DFT results

MoIr$_3$ (P$\bar{6}$m2, #187) by GGA-PBEsol → ρ(300 K) 13 uOhm cm
W (Im-3m), -3% biaxial strain in the (001) plane, other dimensions held by r²SCAN → ρ(300 K) 4 uOhm cm [observed: unstrained W (Im-3m): resistivity = 5.5 μΩ cm (293 K)]